Computed values

## IrNi2O6Zn (space group R3, #146), at a temperature of 600 K
r2SCAN+U results
cubic force at classical thermal amplitudes (% of harmonic): 22
percent 4-phonon contribution to τ⁻¹ of heat-carrying phonons: 19
off-diagonal contribution to lattice thermal conductivity in percent: 11

## Ag2InS4Sc (space group I-4, #82)
r²SCAN results
S 3p PDOS per atom integrated over occupied states: 4.8
occupied S 3p band center relative to the valence band maximum: -2.47 eV

## Ni2RhZnC (space group P4/mmm)
r²SCAN results
volume-normalised absorption cross-section of a small spherical particle in water over 400–700 nm: 20 μm²/μm³
volume-normalised absorption cross-section of a small spherical particle in water over 700–1350 nm: 5.7 μm²/μm³

## Ca2Fe3O24P6Sb (space group R3, #146)
r2SCAN+U shifted to the HSE06 gap results
n_o(589 nm): 1.73
RI at 589 nm (along c): 1.75